Within r2SCAN+rVV10, C18H14N4 (space group P-1) is found to have a nearest neighbours (C–H) of 1.08 Å, a nearest neighbours (C–N) of 1.16 Å and a nearest neighbours (C–C) of 1.38 Å.